According to HSE06, LiKSe (space group Pnma, #62) has a conventional cell volume of 318.2 Å³ and a number of formula units Z of 4.